rev-vdW-DF2 gives rhombohedral MgAl2Se4 (#166) a conventional cell volume (hexagonal axes) of 509.5 Å³ and a number of atoms in the cell of 21. PET-MAD-S 1.6 (machine-learned potential) gives LaYAuZn (P4mm) a conventional cell volume (4 atoms) of 98.25 Å³. WC predicts that cubic ZrS2 (#225) has a conventional cell volume (12 atoms) of 237.2 Å³ and a volume per atom of 19.77 Å³. GFN1-xTB (tight binding) predicts that orthorhombic C3Si5 (#25) has a conventional cell volume (8 atoms) of 112.5 Å³ and a volume per atom of 14.07 Å³. r²SCAN gives orthorhombic Yb2AgAuIn4 (#38) a conventional cell volume (16 atoms) of 373.5 Å³. r2SCAN+U gives monoclinic BaCoTaO5 (#15) a conventional cell volume (Z = 4) of 461.8 Å³. LDA predicts that wurtzite CdSe (#186) has a conventional cell volume (Z = 2) of 108.2 Å³. PET-MAD-S 1.6 (machine-learned potential) gives HfScW2VMo (Cm) a conventional cell volume (12 atoms) of 212.9 Å³.